DFT results

DFT (r2SCAN) gives Nb substituting for Te in a sheet of ZrTeS4 (1 in 6) a substitutional energy of -3.28 eV.
r2SCAN+D3(BJ)-ATM predicts that Ti substituting for Al in Pt3Al (space group I4/mcm) (1 in 8) has a substitutional energy of -0.84 eV.